At the HSE06 level, LiAlMo2O8 [P-1] shows a total (electronic + ionic) dielectric constant of 8.9.